DFT results

r²SCAN run on Ca₃AsBr₃ (Pm3̄m, No. 221) finished: bulk modulus = 38 GPa